{"formula": "Ba3PbCl4F4", "sg": "P4mm", "xc": "the Bethe-Salpeter equation for an X-ray absorption spectrum (on r2SCAN's bands)", "remark": "at one of Cl's 4 sites", "σ_abs at the first Cl K-edge XAS peak (BSE) [Mb]": 0.24}